[r²SCAN] LaMg3Zn2 (C2/m): volume per atom = 22.9 Å3/atom
[r²SCAN] Ag2CrO5 (C2/c): net spin moment = 0.00 μB/atom
[r²SCAN] ScInTeO6 (P312): energy above the ground-state hull = 92 meV/atom, cohesive energy = 4.91 eV/atom, density = 5.86 g cm⁻³, ΔHf (incl. SOC) = -2.038 eV/atom
[r2SCAN with HSE06 band edges] Zn3BeO4 (Pmn21), point defect Be_i (remark: further charges may be stable): (2+/+) thermodynamic transition level above the valence band edge = 3.26 eV, (2+/+) thermodynamic transition level below the conduction band edge = 0.22 eV, (+/0) thermodynamic transition level below the conduction band edge = 0.06 eV
[vdW-DF2] K4Ta3NbO12 (Im-3m) (remark: doubtful): orientationally averaged effective hole mass (harmonic average) = 1.610 m_0
[r²SCAN] W0.57B0.31Mo0.12 amorphous alloy (remark: a learned potential made the glass; not converged): Seebeck coefficient S at 300 K = 0.8 μV/K
[r²SCAN] KLi2Cu2As2 (R-3m): Cu 3d projected DOS at the Fermi level (states/eV per Cu atom) = 0.14, As 4s projected DOS at the Fermi level (states/eV per As atom) = 0.014, As 4p projected DOS at the Fermi level (states/eV per As atom) = 0.34
[optB86b-vdW] cubic iron disulphide: bulk modulus B0 = 165 GPa [experimental value: bulk modulus = 147.5 GPa (pyrite)]
[GGA-PBE] defect chalcopyrite mercury indium selenide: E_form = -0.47 eV/atom
[r²SCAN] Zr6Cu5Zn (Immm): volume per atom = 17.6 Å3/atom
[HSE06] CsF4 (P21/c): computed energy band gap = 4.12 eV
[LDA] C18H16Cl2N4O2Se2 (P-1): average electron effective mass = 2.59 m_0
[r2SCAN+rVV10] ErGa (Cmcm): bulk modulus B0 = 79 GPa
[r²SCAN] KBiP2S6 (P21): Pugh's ductility index (B/G) = 1.71, longitudinal sound velocity = 2.92 km s⁻¹, transverse elastic wave velocity vt = 1.67 km s⁻¹, Debye sound velocity vD = 1.86 km s⁻¹, characteristic Debye temperature Θ = 189 K, κL,min = 0.41 W/(m·K)
[HSE06] RbCoRhCl6 (C2): computed min. direct gap = 3.57 eV
[r2SCAN + spin-orbit coupling] Ag3VS4 (Pmn21) (remark: The undoped crystal's own electrons and holes change the coefficient by 10 μV/K or more up to 10¹⁸ per cm³ at 600 K and up to 10¹⁹ at 900 K, and the second set's often at heavier doping and lower temperature too. Those values hang on the gap, and on giving electrons and holes the same relaxation time. r2SCAN usually makes a gap too narrow. HSE06 gives these bands a gap of 1.38 eV): relaxation-time-normalized electrical conductivity of the undoped crystal parallel to the a axis at 600 K = 0.0041 ×10¹⁸ per Ω m s, relaxation-time-normalized electrical conductivity of the undoped crystal parallel to the a axis at 900 K = 0.088 ×10¹⁸ per Ω m s, relaxation-time-normalized electrical conductivity of the undoped crystal parallel to the b axis at 600 K = 0.0039 ×10¹⁸ per Ω m s, relaxation-time-normalized electrical conductivity of the undoped crystal parallel to the b axis at 900 K = 0.073 ×10¹⁸ per Ω m s, undoped electrical conductivity over relaxation time along the c axis at 600 K = 0.0043 ×10¹⁸ per Ω m s, undoped electrical conductivity over relaxation time along the c axis at 900 K = 0.10 ×10¹⁸ per Ω m s